Computed values

* ErGe2Ir (space group Immm): r2SCAN unscreened Drude plasma energy 3.37 eV, smallest principal Drude plasma energy ħω_p 2.45 eV, energy of the lowest plasmon mode 18.15 eV, solar energy absorption of an opaque layer 51 %, fraction of daylight transmitted by a 10-nm-thick film 30 %, energy width ΔE of the hyperbolic window 0.00 eV
* As4Co4Y3 (space group Immm): optB88-vdW (remark: doubtful: it includes the strain energy of another functional's geometry) formation enthalpy -0.79 eV per atom
* As2Mg2Zn (space group P3m1): r2SCAN rate of change of the band gap with pressure 9.3 meV/GPa, calculated volume deformation potential of the band gap aV -0.58 eV, calculated aV (lowest direct gap) -3.44 eV, bulk modulus under hydrostatic loading 62.8 GPa
* In4AlP2As3 (space group Cm), (010) surface, 6.3 Å film: r2SCAN VBM depth below vacuum 5.38 eV
* InGaSeS (space group P-3m1): r2SCAN+rVV10 dNN(Ga–Se) 2.48 angstrom, dNN(In–S) 2.51 angstrom
* magnesium orthogermanate (space group I4/mmm): r2SCAN density 4.28 g/cc, decomposition energy ΔEd (compound minus competing phases) 432 meV atom⁻¹, cohesive energy per atom 4.80 eV per atom; vs experiment: Mg2GeO4 (olivine, Pnma): density 4.029 g/cm³ (single crystal, 298 K)
* RaCoP2O7 (space group P-1): HSE06 calculated Eg^dir 4.97 eV, calculated band gap including spin-orbit coupling 4.94 eV
* Ba2Ca3Zn2 (space group Cmmm): r2SCAN C_abs/V of a small sphere in water (400–700 nm) 44 μm²/μm³, C_abs/V of a small sphere in water (700–1350 nm) 6.2 μm²/μm³